First-principles data

We ran r²SCAN+U+rVV10 on Ag2Mn3Br8 (space group R-3m) and found that its largest spin moment within a sphere is 4.56 μB.
We ran r²SCAN+U on cubic K2Mn2(SO4)3 (space group P2_13, cubic) and found that its largest spin moment within a sphere is 4.31 μB, its mean spin splitting in the top 1 eV of filled states is 0.002 eV and its mean spin splitting in the bottom 1 eV of empty states is 0.003 eV.
We ran r2SCAN on monoclinic intermetallic Mn2Zn5 (space group C2/c, monoclinic) and found that its largest spin moment within a sphere is 3.73 μB and its best other order less best altermagnet is -43 meV per magnetic atom.
When rhombohedral Zn2TiWO6 (zinc titanium tungsten oxide) (space group R3, rhombohedral) is calculated with r²SCAN+U, the largest spin moment within a sphere is 0.92 μB.